We ran r²SCAN on CsBC3BrF9 in P213, no. 198 and found that its abs(C_Q) for Br is 343 MHz and its highest Br NQR frequency is 172 MHz.

We ran r²SCAN on Tl2PtF5 in Immm, no. 71 and found that its total magnetic moment per atom is 0.0 μB per atom.

We ran PBE0 on a Na dopant on a Ca site next to a Na dopant on a Ca site in fluorite calcium fluoride and found that its donor level (0/+) above E_v is 1.06 eV, its acceptor level (-/0) above E_v is 1.71 eV and its double acceptor level (2-/-) above E_v is 2.44 eV.

We ran HSE on H4PbNCl3 in R3, no. 146 ([1-100], [0001] shear strain component = +3.38%) and found that its calculated energy band gap is 3.5 eV.

We ran HSE on Cd8S2Te3Se3 in P1, no. 1 and found that its calculated energy band gap is 1.6 eV.

When a CuBr(110)/Ga2AsP(100) [zincblende (110)] junction, fit 3 is calculated with r²SCAN+rVV10, the separation work is 0.72 J m⁻², the min. cross-interface atomic distance is 2.16 Å and the interface dipole barrier is 0.03 eV.

We ran r²SCAN + SOC on FrNa2NbS4 in I-42m, no. 121 and found that its spin splitting ΔE_VB is 3 meV, its linear spin-splitting coefficient for holes is 0.08 eV Å and its conduction-band spin splitting is 0.00 meV.

When Cs4CuO2 in C2/m, no. 12 is calculated with r²SCAN+rVV10, the ⟨q_Bader⟩(Cs) is 0.57 e, the ⟨q_Bader⟩(Cu) is 0.37 e and the ⟨q_Bader⟩(O) is -1.32 e.